First-principles data

Q: What does r2SCAN meta-GGA give for Ge1 Np1 O5 Rb1 in #15?
A: The Np-site μ$_{spin}$ magnitude (incl. SOC) is 1.67 μ_B.

Q: What does r²SCAN+rVV10 with HSE06 band edges give for oxygen replacing chlorine in C$_{11}$H$_{16}$Cl$_{3}$N$_{5}$Pd in #2 (site 2i at 0.05 0.89 0.79)?
A: The transition level ε(0/−) measured from the VBM is 2.26 eV and the transition level ε(0/−) measured down from the CBM is 1.61 eV.

Q: What does r2SCAN meta-GGA give for a magnesium metasilicate(1 0 0) slab in #2?
A: The surface energy per unit area is 0.55 J/m².

Q: What does r2SCAN meta-GGA give for Mg8 Ni2 Pt1 in #12?
A: The unscreened intraband plasma energy is 5.65 eV, the minimum Drude plasma frequency over polarization directions is 4.96 eV, the lowest plasmon energy ħω_pl is 12.01 eV, the plasmonic quality factor −ε$_{1}$/ε$_{2}$ at 633 nm is 0.48, the solar-weighted absorptance of an optically thick sample is 27 % and the visible transmittance T$_{vis}$ at a film thickness of 10 nm is 21 %.